Formula & Space group & Functional & Remark & Result \\
\hline
ε1-copper germanide & #59 & r²SCAN+D3(BJ)-ATM & - & volume of the unit cell 97.82 Å³; number of formula units Z 2 \\
Hf$_2$TaNbS$_4$Se$_4$ & #12 & HSE06+D3(BJ) & - & volume of the unit cell 493.2 Å³; number of formula units Z 2; volume per atom 20.55 Å³ \\
scandium zirconate & #146 & r²SCAN & - & volume of the unit cell (hexagonal axes) 663.5 Å³; number of atoms in the cell 57 \\
LaAu$_2$Li$_2$ & #139 & CHGNet 0.3.0 (machine-learned potential) & doubtful: it relaxed to a cell whose proportions differ from the given one's by over 8% & volume of the unit cell 211.6 Å³; number of formula units Z 2 \\
PtMo$_2$S$_3$Se$_3$ & #156 & LDA & - & volume of the unit cell 165.7 Å³; number of formula units Z 1 \\
Ir & Im-3m & vdW-DF & - & volume of the unit cell (2 atoms) 31.38 Å³ \\
copper cadmium germanium sulfide & #121 & GGA-PBEsol & - & volume of the unit cell (Z = 2) 311.4 Å³ \\
Ba6HfSn5O18 & P-3m1 & HSE & - & volume of the unit cell 422.7 Å³; number of atoms in the cell 30; volume per atom 14.09 Å³ \\
MgMnAu$_2$ & #123 & r²SCAN & - & volume of the unit cell (4 atoms) 67.95 Å³ \\
K$_2$PdS$_2$ & #36 & r²SCAN & - & volume of the unit cell 498.1 Å³; number of formula units Z 4 \\
K$_4$Nb$_2$S$_{11}$ & #29 & LAK & - & volume of the unit cell (68 atoms) 1793 Å³ \\
CaRh$_6$Sn$_4$ & #187 & r²SCAN+rVV10 & - & volume of the unit cell (Z = 1) 197.9 Å³ \\
Mo3AlGa2Sb3 & Fmm2 & HISS & - & volume of the unit cell 600.0 Å³; number of formula units Z 4 \\
CsK2P & P-3m1 & r²SCAN+rVV10 & - & volume of the unit cell (8 atoms) 299.3 Å³ \\
Ge$_2$SnN$_4$ & #6 & GGA-PBE & - & volume of the unit cell 199.0 Å³; number of formula units Z 2; volume per atom 14.21 Å³ \\
IrTaO$_4$ & #15 & HSE & - & volume of the unit cell (48 atoms) 541.9 Å³ \\